{"formula": "lithium orthoplumbate", "sg": "No. 63", "case": "temperature: 300 K", "xc": "r2SCAN", "grain-interior phonon thermal conductivity parallel to a at 100 nm grain size [W/(m K)]": 4.2, "κ_L along b in a single 100 nm grain [W/(m K)]": 3.5, "single-grain lattice thermal conductivity κ_l (c axis, 100 nm grain) [W/(m K)]": 5.5}
{"formula": "C10H12N2O8S2", "sg": "No. 2", "xc": "r2SCAN+rVV10", "electric field gradient V_zz at N [×10²¹ V/m²]": 1.93, "N-site field-gradient asymmetry parameter": 0.37, "N NQCC (absolute value) [MHz]": 0.956, "highest N NQR frequency [MHz]": 0.805, "electric field gradient V_zz at S [×10²¹ V/m²]": 7.52, "S-site field-gradient asymmetry parameter": 0.22}
{"formula": "carbon dioxide", "sg": "No. 166", "case": "at p = 1.5 GPa", "xc": "PBEsol+D3(BJ)", "wavenumber of the lowest-lying optical phonon at the Brillouin zone centre (negative if imaginary) [cm-1]": 193.8}
{"formula": "ordered CsMg0.5Cd0.5Sb0.5As0.5", "sg": "No. 24", "xc": "PET-OMat-S (machine-learned potential)", "formation energy per atom [eV/atom]": -0.51}
{"formula": "nickel manganese oxide (NiMn2O8)", "sg": "No. 147", "xc": "r2SCAN+U+rVV10", "maximum phonon frequency [cm-1]": 1064, "highest zone-center longitudinal optical phonon frequency [cm-1]": 1063, "average phonon frequency ⟨ω⟩ [cm-1]": 431, "θ_D (from mean phonon frequency) [K]": 827, "largest gap in the phonon spectrum [cm-1]": 441, "zero-point energy [meV/atom]": 80.2}
{"formula": "cerussite (lead(II) carbonate)", "sg": "No. 62", "case": "Bi substitutional on Pb, growth conditions giving the lowest defect formation energy", "xc": "r2SCAN with HSE06 band edges", "remark": "further charges may be stable", "formation energy at the VBM for charge state +1 [eV]": -2.41, "formation energy at the VBM for charge state 0 [eV]": 1.01, "formation energy at the VBM for charge state -1 [eV]": 4.97}
{"formula": "lanthanum yttrium scandium oxide (LaY2ScO)", "sg": "No. 123", "xc": "r2SCAN", "mean La Bader volume [Å³]": 31.1, "mean Y Bader volume [Å³]": 25.0, "mean Sc Bader volume [Å³]": 28.2, "mean O Bader volume [Å³]": 13.4}
{"formula": "intermetallic Y6Pd2Ga", "sg": "No. 71", "xc": "r2SCAN", "real relative permittivity (n² − k²) at 633 nm": -3.2, "imaginary part of the relative permittivity at 633 nm": 17}